Computed values

Compound	Symmetry	Functional	Result
Mn4NI5	I-4	r2SCAN+U	volume of the unit cell 677.6 Å³; number of atoms in the cell 20; volume per atom 33.88 Å³
niobium dioxide	C2/m	r²SCAN	volume of the conventional unit cell 324.8 Å³; number of atoms in the cell 24
GaEu3O	Imma	r²SCAN	cell volume (20 atoms) 484.2 Å³
lanthanum nitride	R3m	BEEF-vdW	unit cell volume (hexagonal axes) 113.9 Å³; number of formula units Z 3
BaNaOH	P4/nmm	MACE-MPA-0 (machine-learned potential)	cell volume V 143.5 Å³; number of atoms in the cell 8
Sm2BaS4	Pnma	r2SCAN+rVV10	cell volume (28 atoms) 742.6 Å³; volume per atom 26.52 Å³
Co4GeSi3	R3	PET-OMat-S+D3(BJ) (machine-learned potential)	unit-cell volume (hexagonal axes) 260.9 Å³; number of formula units Z 3
FeCs3Cl5	P21/m	r2SCAN+U+rVV10	volume of the conventional unit cell 551.0 Å³; number of formula units Z 2; volume per atom 30.61 Å³
orthorhombic NaH2N	-	PET-OMAD-S (machine-learned potential)	unit cell volume 728.6 Å³; number of formula units Z 16; volume per atom 11.38 Å³
CuNiSc	Cmcm	GGA-PBEsol	conventional cell volume (12 atoms) 170.7 Å³
MoTi2C2Si	P3m1	r2SCAN+SOC	unit cell volume 143.3 Å³; number of atoms in the cell 12; volume per atom 11.94 Å³
HfCo2Sc	Fm-3m	GGA-PBEsol	cell volume V (16 atoms) 238.1 Å³
In2SeS	Cm	MACE-MPA-0+D3(BJ) (machine-learned potential)	unit cell volume 798.0 Å³; number of formula units Z 8
InAg2Y3	P4/mmm	r²SCAN	unit-cell volume 148.7 Å³; number of atoms in the cell 6
Mo2Nb3TiC3	P3m1	r²SCAN	conventional cell volume (9 atoms) 120.0 Å³
CuNi	Pm-3m	PET-OMat-S (machine-learned potential)	volume of the unit cell (2 atoms) 22.48 Å³
SrCaZrTiO6	F-43m	r²SCAN	unit cell volume (40 atoms) 513.2 Å³
Al4Cu2Co	Cm	MACE-MPA-0 (machine-learned potential)	volume of the unit cell (14 atoms) 189.0 Å³
copper(I) perrhenate	I-4	r²SCAN	unit cell volume (12 atoms) 273.0 Å³
CoFe6Si	P4/mmm	revTPSS	unit cell volume (Z = 1) 86.72 Å³
Sn3Co2Si	Pn-3m	GGA-PBEsol	cell volume 210.4 Å³; number of formula units Z 2; volume per atom 17.53 Å³
Pt2NiZnO6	Cmmm	r2SCAN+U	unit cell volume 212.2 Å³; number of atoms in the cell 20
FeCs2AsI	Ima2	DFT-LDA	unit cell volume 688.2 Å³; number of formula units Z 4; volume per atom 34.41 Å³
Ti2CaPbO6	P4/mmm	r2SCAN+rVV10	conventional cell volume (Z = 1) 117.2 Å³
Al2ScInSb4	I-4	PET-OMat-S (machine-learned potential)	volume of the unit cell 533.2 Å³; number of atoms in the cell 16; volume per atom 33.32 Å³
PuAgK2Cl6	P21/c	r2SCAN+U	cell volume V 575.2 Å³; number of atoms in the cell 20
SrZnPdGe2	I-4m2	r²SCAN	cell volume (10 atoms) 197.7 Å³
Sb2O2Se	Immm	PBEsol+D3(BJ)	volume of the conventional unit cell (10 atoms) 200.0 Å³
MgCu2-type Ni2Ce	-	r²SCAN	unit-cell volume 361.2 Å³; number of formula units Z 8
CsFr3Br4F4	Amm2	PET-MAD-S 1.6 (machine-learned potential)	volume of the conventional unit cell (24 atoms) 761.4 Å³
YCa2NaBr8	P2/m	r2SCAN+rVV10	cell volume V (12 atoms) 380.3 Å³
LaRuAsO	P4/nmm	OFR2	volume of the unit cell (Z = 2) 142.1 Å³